Simulation summary

When triclinic BaSrSI₂ (space group P1, no. 1) is calculated with rVV10, the unit cell volume is 594.7 Å³ and the number of atoms in the cell is 15.
When hexagonal Mn₃Sb (space group P6₃/mmc, no. 194) is calculated with r²SCAN, the unit cell volume is 132.2 Å³, the number of formula units Z is 2 and the volume per atom is 16.53 Å³.
We ran PET-OMAD-S (machine-learned potential) on monoclinic Ba₃Pd₆P₃SbAs₂ (space group Cm, no. 8) and found that its unit cell volume is 635.8 Å³, its number of formula units Z is 2 and its volume per atom is 21.19 Å³.
When tetragonal InBAs₂ (space group P4̄m2, no. 115) is calculated with PBE+D3(BJ), the unit cell volume is 81.58 Å³ and the number of formula units Z is 1.
We ran r²SCAN on cubic GeSn₇ (space group P4̄3m, no. 215) and found that its unit cell volume is 269.4 Å³, its number of formula units Z is 1 and its volume per atom is 33.67 Å³.
We ran HSE06 on TiAg3 (space group P63/mmc) (remark: doubtful) and found that its unit cell volume (Z = 2) is 141.9 Å³.
When tetragonal Zr₅RhZn₄ (space group P4/mmm, no. 123) is calculated with r²SCAN, the unit cell volume is 182.1 Å³, the number of formula units Z is 1 and the volume per atom is 18.21 Å³.
We ran PET-OMAD-S (machine-learned potential) on monoclinic Ca₃V₂O₈ (space group C2, no. 5) (remark: doubtful) and found that its unit cell volume is 332.2 Å³ and its number of formula units Z is 2.